Computed values

rhombohedral NpCd2YO6 (R3) by r2SCAN+U => unit cell volume (hexagonal axes, Z = 3) 429.0 Å³
trigonal Cs3F2Cl (P-3m1) by GGA-PBEsol => unit cell volume 183.0 Å³, number of formula units Z 1, volume per atom 30.49 Å³
monoclinic MnSrCl6 (C2/c) by r2SCAN+U+rVV10 => unit cell volume (Z = 4) 777.3 Å³
rhombohedral Sn2ZnCdO6 (R3) by GGA-PBE => unit cell volume (hexagonal axes) 387.8 Å³, number of atoms in the cell 30
orthorhombic PtTi2Zr (Ama2) by r2SCAN+rVV10 => unit cell volume 274.5 Å³, number of formula units Z 4
tetragonal AlGa2Zr (I-4m2) by r²SCAN => unit cell volume 138.1 Å³, number of atoms in the cell 8
trigonal Pt7Ge2Si2 (P3m1) by SevenNet-l3i5 (machine-learned potential) => unit cell volume (Z = 1) 182.8 Å³, volume per atom 16.62 Å³
TaNbP2 (Fmm2) by PET-OMat-S (machine-learned potential) => unit cell volume 1028 Å³, number of formula units Z 16
orthorhombic SnHgCu2S2Te2 (Fmm2) by GGA-PBEsol => unit cell volume 800.4 Å³, number of atoms in the cell 32
tetragonal Zn2Pt2La (I4/mmm) by r²SCAN => unit cell volume 194.2 Å³, number of atoms in the cell 10, volume per atom 19.42 Å³
rhombohedral YInO3 (yttrium indium oxide) (R-3) by r²SCAN => unit cell volume (hexagonal axes) 409.5 Å³, number of formula units Z 6
rhombohedral Ag2SrLi2Sb2 (R-3m) by r²SCAN => unit cell volume (hexagonal axes, Z = 3) 487.6 Å³, volume per atom 23.22 Å³
A15 Ta3Sb by r²SCAN => unit cell volume 146.3 Å³, number of atoms in the cell 8, volume per atom 18.29 Å³
NbIr2 (I41/amd) by HSE => unit cell volume (Z = 4) 188.6 Å³, volume per atom 15.72 Å³
trigonal Ti3WSe5S3 (P3m1) by rVV10 => unit cell volume 255.0 Å³, number of atoms in the cell 12, volume per atom 21.25 Å³
tetragonal PtTl2Br4 (P4/mmm) by HSE => unit cell volume 253.6 Å³, number of formula units Z 1
quadruple perovskite Mn4Cu3CaO12 by GGA-PBE => unit cell volume 381.3 Å³, number of atoms in the cell 40
monoclinic Mg4CaSrO6 (C2/m) by GGA-PBEsol => unit cell volume (24 atoms) 282.6 Å³, volume per atom 11.78 Å³
Co2Au2In3Al3 (Pm) by GGA-PBE => unit cell volume 180.0 Å³, number of formula units Z 1
rhombohedral AcRbS2 (R-3m) by r²SCAN => unit cell volume (hexagonal axes, Z = 3) 397.1 Å³
AlB4N5 (I-4m2) by r2SCAN+D3(BJ)-ATM => unit cell volume (20 atoms) 133.2 Å³
tetragonal Ag4IrY5 (P4/mmm) by r²SCAN => unit cell volume (10 atoms) 229.9 Å³, volume per atom 22.99 Å³
Ba2Zn7Cd (P-4m2) by r²SCAN => unit cell volume 227.6 Å³, number of formula units Z 1
tetragonal AlGa2BN4 (P-42m) by SOGGA => unit cell volume 76.13 Å³, number of atoms in the cell 8